- Sr2Bi2O5 [Pnma]: DFT (PBE) unit cell volume 710.6 Å³, number of atoms in the cell 36, volume per atom 19.74 Å³
- tetragonal Pt₅Fe₄V [#123]: SevenNet-l3i5 (machine-learned potential) cell volume (10 atoms) 140.3 Å³
- triclinic BeLiBO₃ [#2]: r2SCAN meta-GGA volume of the conventional unit cell (Z = 2) 101.0 Å³, volume per atom 8.420 Å³
- hexagonal Ti₂ZrHf₆ [#191]: r2SCAN meta-GGA unit cell volume 192.3 Å³, number of formula units Z 1, volume per atom 21.37 Å³
- orthorhombic Re₃WO₁₂ [#25]: rVV10 volume of the conventional unit cell (16 atoms) 201.5 Å³
- Sc2PdGe [P21/m]: r2SCAN meta-GGA conventional cell volume (Z = 2) 153.5 Å³
- Cd2OSe [I-42d]: HSE06 hybrid DFT cell volume 345.8 Å³, number of formula units Z 4
- Ba3Mg [P4/mmm]: r2SCAN meta-GGA unit cell volume (Z = 1) 221.2 Å³
- RaSr2PdO5 [Immm]: PET-MAD-S 1.6 (machine-learned potential) cell volume 280.9 Å³, number of formula units Z 2
- orthorhombic Sn₂CaTe₃ [#65]: r2SCAN meta-GGA unit cell volume 397.0 Å³, number of formula units Z 2
- rhombohedral Sn₂Si₃CGe₄ [#160]: PET-MAD-S 1.6 (machine-learned potential) unit cell volume (hexagonal axes) 653.2 Å³, number of atoms in the cell 30
- tetragonal CdPt₂Mn [#123]: r2SCAN meta-GGA unit cell volume 63.69 Å³, number of atoms in the cell 4, volume per atom 15.92 Å³
- palmierite-type barium orthovanadate: r²SCAN+D3(BJ)-ATM+SOC volume of the unit cell (hexagonal axes) 613.5 Å³, number of atoms in the cell 39
- Li9Bi2Sb [Immm]: BLYP cell volume V 463.2 Å³, number of formula units Z 2
- Bi2STeI2 [Pm]: r²SCAN+D3(BJ) unit cell volume 221.5 Å³, number of formula units Z 1
- tetragonal PdAsO₄ [#109]: DFT (PBEsol) unit-cell volume 252.5 Å³, number of atoms in the cell 24